First-principles data

According to r2SCAN+U, RbGdMnO<sub>3</sub> (Cmcm) has a distance to the next valence band of its spin of 0.00 eV.
According to r2SCAN+U, Na<sub>5</sub>Fe<sub>2</sub>(CO<sub>3</sub>)<sub>2</sub>(PO<sub>4</sub>)<sub>2</sub> (Pm) has a distance to the next valence band of its spin of 1.03 eV.
At the r2SCAN+rVV10 level, K<sub>2</sub>NaNpBr<sub>6</sub> (P2<sub>1</sub>/c) shows a distance to the next valence band of its spin of 0.00 eV and a distance to the valence top of the other spin of 2.21 eV.
According to DFT-r2SCAN, Ag<sub>2</sub>Ru<sub>2</sub>O<sub>7</sub> (C2/m) has a distance to the next valence band of its spin of 0.02 eV.